Computed values

## monoclinic AlCeTlSe$_4$ in #11
r2SCAN+rVV10 results
electrons per atom (filled shells, Al 3p): 1.7
electrons per atom (filled shells, Se 4p): 4.5
band centre from the valence band top (filled shells, Se 4p): -2.23 eV